Ag2CdSe3SiTe (Cm), In_Cd, defect formation energy minimized over growth conditions by r2SCAN+rVV10 with HSE06 band edges (remark: further charges may be stable) → formation energy at the VBM for charge state +1 -0.16 eV, formation energy at the VBM for charge state 0 0.94 eV, formation energy at the VBM for charge state -1 2.04 eV
Ba4TeSeI2 (P2/m) by r2SCAN+rVV10 → shortest Ba–Se distance 3.26 Å, shortest Ba–Te distance 3.38 Å, shortest Ba–I distance 3.50 Å
palladium silicide (Pd2Si) (Fm-3m) by MS1 → ΔEf -0.6 eV per atom; vs observed: Pd2Si (P-62m): formation enthalpy = -0.828 eV/atom (298 K)
Ba5O2P2 (Ima2) by r2SCAN+rVV10 → phonon contribution to the Helmholtz free energy (T = 50 K) 26 meV per atom, phonon contribution to the Helmholtz free energy (T = 100 K) 19 meV per atom, phonon contribution to the Helmholtz free energy (T = 200 K) -6 meV per atom, phonon contribution to the Helmholtz free energy (T = 298 K) -43 meV per atom, phonon contribution to the Helmholtz free energy (T = 600 K) -199 meV per atom, phonon contribution to the Helmholtz free energy (T = 1000 K) -464 meV per atom
MnSnO4 (I-4m2) by r2SCAN+U → modulus of rigidity 60.9 GPa, elastic modulus 163 GPa, Poisson's ratio σ 0.34, ρ_calc 5.46 g/cm3, hydrostatic bulk modulus 170 GPa, universal anisotropy index A^U 1.2
Ag2CdO4 (I41/a), Vac_Ag, chemical potential limit: equilibrium with host decomposition phases by r2SCAN with HSE06 band edges → formation energy for EF in the middle of the band gap 2.44 eV
amorphous Zr57Al32Nb11 oxide by r2SCAN+rVV10 (remark: a learned potential made the glass) → harmonic specific heat at 500 K 0.625 J/g·K, harmonic specific heat at 600 K 0.649 J/g·K
LaCu2Sn2 (P4/nmm), (112) surface by r²SCAN (remark: on (112), C next to La, O to Cu and La) → EFS(CO2 dissociation, adjacent fragments, r²SCAN) -0.82 eV
AuCuV2 (P4mm) by GGA-PBEsol → V/N 14 Å³ per atom
Cl3Ge (R-3), P = 2 GPa by G0W0+BSE → median photon energy of the optical transitions 10.84 eV
SiC(100) (F-43m)/cubic Ge(100), lattice match 2 by r2SCAN+rVV10 → shortest interfacial contact distance 1.99 Å
ClF2Rb (R-3m) by SevenNet-l3i5 (machine-learned potential) (remark: doubtful: it relaxed to a cell whose proportions differ from the given one's by over 8%) → bulk modulus 11 GPa
InSr2Zn (P4/mmm) by r²SCAN → magnitude of CQ(Zn) 4.85 MHz, highest zero-field quadrupole resonance frequency of the Zn nuclei 1.46 MHz, electric field gradient Vzz at In -9.62 ×10²¹ V/m², In-site field-gradient asymmetry parameter 0.00, magnitude of CQ(In) 180 MHz, highest zero-field quadrupole resonance frequency of the In nuclei 29.9 MHz
alpha-GeTe (R3m), Co substituting for Ge, 1 in 16 by r²SCAN (remark: doubtful) → energy of substitution 0.8 eV
Bi3Se2Te2 (C2/m) by r2SCAN+rVV10 → mean interband ε″ (800–2500 nm) 11
Ba2Pt3AuIn4 (P-4m2) by r²SCAN → ε1 at 633 nm -8.7, imaginary part of the dielectric function at 633 nm 16
F6FeNa2Tl (R3) by r2SCAN+U → V/N 15 Å³ per atom
Cr2S4V (Cm) by r2SCAN shifted to the HSE06 gap → n (λ = 589 nm, E at 41° to c) 2.67, index of refraction at 589 nm along a principal axis tilted 42° from b 2.75, refractive index at 589 nm nearly parallel to a* 3.12
PdSO4 (P42/m) by HSE → calculated E_gap 3.6 eV
GeNdPd2 (Pnma) by r²SCAN → bandwidth of hyperbolic dispersion 0.00 eV, mean interband ε″ (800–2500 nm) 32
Ag4GaY (F-43m) by SevenNet-l3i5 (machine-learned potential) → V/N 21 Å³ per atom
HfZrCoIr (F-43m) by r²SCAN → volume-specific absorption cross-section σ_abs/V of a small sphere in H₂O (400–700 nm) 12 μm²/μm³, volume-specific absorption cross-section σ_abs/V of a small sphere in H₂O (700–1350 nm) 7.0 μm²/μm³
NaSrP (P-62m) by r2SCAN with spin–orbit coupling → undoped thermopower S at 900 K with relaxation time inversely proportional to the DOS -846 μV/K
Ni6Y5 (Cmmm) by r²SCAN → bandwidth of hyperbolic dispersion 0.00 eV, mean interband ε″ (800–2500 nm) 35
La2N2Se (C2/c) by HSE06 with spin–orbit coupling → intrinsic thermopower along the most conductive direction at 900 K 482 μV/K, S (undoped, second-best conducting axis, 900 K) -547 μV/K, intrinsic Seebeck coefficient along the least conductive principal axis at 900 K -421 μV/K
F2Mn2OSe2Sr2 (I4/mmm) by HISS → lowest optical phonon frequency at Γ (imaginary shown as negative) 59.58 1/cm
H3NO6Sr2 (P-62m), free carriers (electrons) by r2SCAN with spin–orbit coupling → (S²σ/τ)_max at T = 300 K 5.4 ×10¹⁰ W/(m K² s), (S²σ/τ)_max at T = 600 K 9.8 ×10¹⁰ W/(m K² s), (S²σ/τ)_max at T = 900 K 12 ×10¹⁰ W/(m K² s)
Pd5Re (Cmmm), under biaxial strain of +1.2% in the (001) plane by PET-OMat-S (machine-learned potential) → strain energy per atom 3.101 meV per atom, mean in-plane stress (negative in compression) 2.673 GPa
orthorhombic bismuth tantalate by r2SCANh, of the electrons alone, at long wavelengths → optical birefringence 0.054, refr. index 2.247
Tl2LaPuS4 (P2/m) by r2SCAN+rVV10 shifted to the HSE06 gap → calculated absorption onset relative to the band gap 0.20 eV, optical absorption edge at 10 μm⁻¹ (direct transitions only) 3.68 eV, direct absorption coefficient at 589 nm 0.00 per μm, maximum theoretical PV efficiency for a 0.5-micrometer-thick absorber (direct absorption only) 5.9 %
AgCd2AlS4 (I-42m) by r²SCAN → V/N 23 Å³ per atom
β-NaFeO2-type cadmium germanium nitride by r2SCAN with spin–orbit coupling → intrinsic thermopower at 900 K -655 μV/K